Computed values

DFT-r2SCAN predicts that Ba2InPd4Sn3 (P-4m2) has a mean Bader basin volume (Ba) of 26.3 Å³, a mean Bader basin volume (Pd) of 24.2 Å³, a mean Bader basin volume (In) of 22.5 Å³ and a mean Bader basin volume (Sn) of 24.4 Å³.
DFT-r2SCAN gives Pt4Zn7Ga (P-1) a mean Bader basin volume (Pt) of 20.1 Å³, a mean Bader basin volume (Zn) of 12.0 Å³ and a mean Bader basin volume (Ga) of 13.8 Å³.
DFT-r2SCAN gives KNbS6 (Cc) a mean Bader basin volume (K) of 21.7 Å³, a mean Bader basin volume (Nb) of 11.6 Å³ and a mean Bader basin volume (S) of 26.5 Å³.
DFT-r2SCAN predicts that As3FO12Sr5 (P63/m) has a mean Bader basin volume (Sr) of 17.0 Å³, a mean Bader basin volume (As) of 7.8 Å³, a mean Bader basin volume (O) of 16.2 Å³ and a mean Bader basin volume (F) of 19.3 Å³.
r2SCAN+rVV10 gives CrGeSe4 (C2/m) a mean Bader basin volume (Cr) of 10.2 Å³, a mean Bader basin volume (Ge) of 13.0 Å³ and a mean Bader basin volume (Se) of 26.8 Å³.
r2SCAN+rVV10 gives PaCl4 (I41/amd) a mean Bader basin volume (Pa) of 18.6 Å³ and a mean Bader basin volume (Cl) of 28.2 Å³.
DFT-r2SCAN predicts that NiRuSn4 (I4/mcm) has a mean Bader basin volume (Ni) of 14.4 Å³, a mean Bader basin volume (Ru) of 18.4 Å³ and a mean Bader basin volume (Sn) of 20.9 Å³.
r2SCAN+rVV10 predicts that LiTe3TlU (Cmcm) has a mean Bader basin volume (Li) of 3.8 Å³, a mean Bader basin volume (Tl) of 32.1 Å³, a mean Bader basin volume (U) of 23.0 Å³ and a mean Bader basin volume (Te) of 44.4 Å³.
r2SCAN+rVV10 gives C16H15BrN2O2 (P21) a mean Bader basin volume (C) of 9.8 Å³, a mean Bader basin volume (H) of 5.9 Å³, a mean Bader basin volume (O) of 14.7 Å³, a mean Bader basin volume (N) of 14.6 Å³ and a mean Bader basin volume (Br) of 33.9 Å³.
r2SCAN+rVV10 predicts that As6Ba4Cd3Li2 (Cmcm) has a mean Bader basin volume (Li) of 4.0 Å³, a mean Bader basin volume (Ba) of 27.3 Å³, a mean Bader basin volume (Cd) of 23.7 Å³ and a mean Bader basin volume (As) of 35.3 Å³.
DFT-r2SCAN gives LaCe2YS4 (P2/m) a mean Bader basin volume (La) of 21.9 Å³, a mean Bader basin volume (Ce) of 21.8 Å³, a mean Bader basin volume (Y) of 15.8 Å³ and a mean Bader basin volume (S) of 27.4 Å³.
DFT-r2SCAN gives La2Rh3ZnSi4 (P-4m2) a mean Bader basin volume (La) of 20.2 Å³, a mean Bader basin volume (Rh) of 20.7 Å³, a mean Bader basin volume (Zn) of 14.4 Å³ and a mean Bader basin volume (Si) of 15.4 Å³.
DFT-r2SCAN predicts that InRu4Zr5 (P4/mmm) has a mean Bader basin volume (Zr) of 14.1 Å³, a mean Bader basin volume (Ru) of 21.7 Å³ and a mean Bader basin volume (In) of 26.1 Å³.
DFT-r2SCAN predicts that Ni2Sn4Y3 (C2/m) has a mean Bader basin volume (Y) of 17.1 Å³, a mean Bader basin volume (Ni) of 19.6 Å³ and a mean Bader basin volume (Sn) of 30.0 Å³.
r2SCAN+rVV10 gives Tl3Bi2CrTe6 (C2/m) a mean Bader basin volume (Tl) of 31.8 Å³, a mean Bader basin volume (Bi) of 26.8 Å³, a mean Bader basin volume (Cr) of 13.0 Å³ and a mean Bader basin volume (Te) of 38.2 Å³.
DFT-r2SCAN predicts that Pt8SiZn2 (C2/m) has a mean Bader basin volume (Pt) of 17.7 Å³, a mean Bader basin volume (Zn) of 9.7 Å³ and a mean Bader basin volume (Si) of 6.5 Å³.